First-principles data

C7H4N2O2Se in P2_1 | r2SCAN+rVV10 | mh* along b 2.9 m₀ | effective mass of holes in the a direction 3.3 m₀